Simulation summary

trigonal In<sub>2</sub>Bi<sub>4</sub>Se<sub>9</sub> [P-3c1, trigonal] by HSE06+D3 -> formation energy from the elements -0.40 eV atom⁻¹
MgTiN2 [R-3m] by PBEsol -> formation energy from the elements -1.46 eV atom⁻¹
orthorhombic InBiBa<sub>2</sub>Se<sub>5</sub> [Cmc2<sub>1</sub>, orthorhombic] by LAK -> formation energy from the elements -1.40 eV atom⁻¹
tetragonal Au<sub>8</sub>Pd<sub>4</sub>Sr [I4/mmm, tetragonal] by r2SCAN -> formation energy from the elements -0.28 eV atom⁻¹